First-principles data

compound	space group	case	theory	remark	result
La2Si4CN6	#62	electrons in the conduction band	HSE06+SOC	-	Seebeck coefficient at 300 K and a carrier concentration of 1e+18 cm⁻³ -541 μV K⁻¹; Seebeck coefficient at 300 K and a carrier concentration of 1e+19 cm⁻³ -344 μV K⁻¹; Seebeck coefficient at 300 K and a carrier concentration of 1e+20 cm⁻³ -162 μV K⁻¹; Seebeck coefficient at 300 K and a carrier concentration of 1e+21 cm⁻³ -41 μV K⁻¹
La2NiAs2	I4/mmm	-	r²SCAN	-	minimum optical phonon frequency ω_min at the Γ point (imaginary modes negative) 48.71 cm-1
Na6Hf2O7	#2	-	r²SCAN	-	principal EFG component Vzz at the Hf site 15.9 ×10²¹ V/m²; quadrupole asymmetry parameter for hafnium 0.29; Hf quadrupolar coupling constant CQ (absolute value) 1293 MHz; highest Hf NQR frequency 275 MHz
CuAlTeS	#24	-	r²SCAN	without LO-TO splitting	highest Γ-point phonon frequency 389 cm-1
Rb2PdF6	#225	interstitial F, in the growth that favours it most	r2SCAN with HSE06 band edges	-	formation energy in the 0 charge state with the Fermi level at the valence band maximum 1.89 eV; formation energy in the -1 charge state with the Fermi level at the valence band maximum 4.78 eV
YNiIr2B2	Cmmm	-	r²SCAN	-	closest Ni–B contact distance 2.11 Å; closest Ir–B contact distance 2.24 Å; closest Y–B contact distance 3.00 Å
a-Se0.81S0.14Ga0.05	-	-	r2SCAN with HSE06's shift	a learned potential made the glass; this method failed a lab check: Tauc gap, between like materials	calculated optical band gap (Tauc) 1.472 eV
Y3CuGeS7	P63	-	r²SCAN	-	formation enthalpy -1.68 eV atom⁻¹